Computed values

HSE06 predicts that the (001) surface of triclinic AgCoPO4 (space group #2) (outermost layer O, subsurface P, from the bulk band edges) has an E_vac − E_VBM of 7.31 eV.